Computed values

- Ag₃BiMg₂O₆ [R3̄c, rhombohedral]: r2SCAN meta-GGA bulk modulus 112 GPa
- HfTaMo₂ [P4/mmm, tetragonal]: r2SCAN meta-GGA nearest neighbours (Ta–Mo) 2.78 Å, nearest neighbours (Hf–Mo) 2.87 Å